{"formula": "FrKSb3", "sg": "Fmmm", "xc": "r2SCAN+rVV10", "E_hull [meV per atom]": 36, "density of states at the Fermi level [per eV per atom]": 0.03, "bare electronic specific heat coefficient γ [mJ/(mol K²)]": 0.35, "mass per unit volume [g/cm³]": 4.77, "formation enthalpy with spin-orbit coupling [eV/atom]": -0.444}
{"formula": "CsTl2NpBr8", "sg": "P2/m", "xc": "r2SCAN+U", "E_hull [meV per atom]": 126, "density of states at the Fermi level [per eV per atom]": 0.17, "bare electronic specific heat coefficient γ [mJ/(mol K²)]": 4.9, "mass per unit volume [g/cm³]": 4.74, "total DOS at the Fermi energy calculated with SOC [per eV per atom]": 0.23}
{"formula": "hexagonal Pd₃W", "sg": "P6₃/mmc", "xc": "PBEsol+DMFT", "linear specific heat coefficient γ [mJ/(mol K²)]": 7.680}
{"formula": "monoclinic BaI₂·2H₂O", "sg": "C2/c", "xc": "r2SCAN", "CV at 50 K [J/(mol K)]": 65.7, "CV at 100 K [J/(mol K)]": 99.9, "CV at 200 K [J/(mol K)]": 132.3, "CV at 298 K [J/(mol K)]": 149.4, "CV at 600 K [J/(mol K)]": 172.8, "CV at 1000 K [J/(mol K)]": 188.1}
{"formula": "cubic Co₇Ir", "sg": "Fm3̄m", "xc": "r2SCAN", "cohesive energy (E_coh) [eV/atom]": 5.01, "density of states at the Fermi level [per eV per atom]": 0.68, "bare electronic specific heat coefficient γ [mJ/(mol K²)]": 12.88, "mass per unit volume [g/cm³]": 10.91, "formation enthalpy with spin-orbit coupling [eV/atom]": 0.011}
{"formula": "tetragonal Al₅Nd₃Ni₂", "sg": "P4/mbm", "xc": "r2SCAN+DMFT at 600 K with a fixed double counting", "remark": "4f levels left out", "magnetic-ion PDOS normalized to the total DOS at the poorer DMFT gap edge (0 when the gap is absent or determined by a wide band) [%]": 0.00, "electronic heat capacity coefficient by DMFT [mJ/(mol K²)]": 5.6}
{"formula": "orthorhombic AlNiV", "sg": "Cmcm", "xc": "PBEsol+DMFT at 600 K with a fixed double counting", "magnetic-ion PDOS normalized to the total DOS at the poorer DMFT gap edge (0 when the gap is absent or determined by a wide band) [%]": 0.00, "electronic heat capacity coefficient by DMFT [mJ/(mol K²)]": 7.95}
{"formula": "tetragonal Fe₄Ir₁₅V", "sg": "P4/mmm", "xc": "r2SCAN", "E_hull [meV per atom]": 21, "cohesive energy (E_coh) [eV/atom]": 6.69, "density of states at the Fermi level [per eV per atom]": 0.86, "bare electronic specific heat coefficient γ [mJ/(mol K²)]": 40.8, "mass per unit volume [g/cm³]": 19, "formation enthalpy with spin-orbit coupling [eV/atom]": -0.188}
{"formula": "B2 nickel monoaluminide (NiAl)", "sg": "Pm3̄m", "xc": "PBEsol+DMFT", "linear specific heat coefficient γ [mJ/(mol K²)]": 1.996}
{"formula": "HfFeGe", "sg": "P-62m", "xc": "r2SCAN", "vibrational entropy at 50 K [J/(mol K)]": 7.8, "vibrational entropy at 100 K [J/(mol K)]": 29.7, "vibrational entropy at 200 K [J/(mol K)]": 68.7, "vibrational entropy at 298 K [J/(mol K)]": 95.7, "vibrational entropy at 600 K [J/(mol K)]": 146.4, "vibrational entropy at 1000 K [J/(mol K)]": 184.2}
{"formula": "monoclinic LiN₄Ta₂U", "sg": "P2/m", "xc": "r2SCAN", "E_hull [meV per atom]": 48, "cohesive energy (E_coh) [eV/atom]": 6.63, "density of states at the Fermi level [per eV per atom]": 0.31, "bare electronic specific heat coefficient γ [mJ/(mol K²)]": 5.76, "mass per unit volume [g/cm³]": 12.2, "formation enthalpy with spin-orbit coupling [eV/atom]": -1.380}
{"formula": "BiSb3Te6", "sg": "Cm", "xc": "r2SCAN+rVV10", "CV at 50 K [J/(mol K)]": 153, "CV at 100 K [J/(mol K)]": 217, "CV at 200 K [J/(mol K)]": 240, "CV at 298 K [J/(mol K)]": 245, "CV at 600 K [J/(mol K)]": 248, "CV at 1000 K [J/(mol K)]": 249}
{"formula": "trigonal HfLi₂MgN₈Y₂Zr₃", "sg": "P3m1", "xc": "r2SCAN, harmonic, at constant volume", "harmonic heat capacity CV at 298 K (r2SCAN) [J/(mol K)]": 325}
{"formula": "LaAuO3", "sg": "Pbcm", "case": "element: Au", "xc": "r2SCAN, harmonic", "first phonon band gap edge ratio from r2SCAN (upper/lower, 1 when there is no gap)": 1.13, "zero-point vibrational energy (ZPVE) from the r2SCAN meta-GGA [meV per atom]": 57.1, "r²SCAN-calculated S_vib at 298 K [J/(mol K)]": 119.0, "average vibrational frequency of Au (r2SCAN) [cm⁻¹]": 153, "r²SCAN average force constant of gold [N/m]": 473, "RMS displacement of Au along one axis at 0 K (r2SCAN) [angstrom]": 0.0287}
{"formula": "rhombohedral Co₃Mn₃S₈", "sg": "R3̄m", "xc": "r2SCAN", "E_hull [meV per atom]": 46, "cohesive energy (E_coh) [eV/atom]": 4.11, "density of states at the Fermi level [per eV per atom]": 0.30, "bare electronic specific heat coefficient γ [mJ/(mol K²)]": 9.8, "mass per unit volume [g/cm³]": 4.26}
{"formula": "trigonal BaLaPt", "sg": "P3̄m1", "xc": "r2SCAN+rVV10", "E_hull [meV per atom]": 109, "cohesive energy (E_coh) [eV/atom]": 4.91, "density of states at the Fermi level [per eV per atom]": 0.88, "bare electronic specific heat coefficient γ [mJ/(mol K²)]": 6.21, "mass per unit volume [g/cm³]": 6.30, "formation enthalpy with spin-orbit coupling [eV/atom]": -0.694}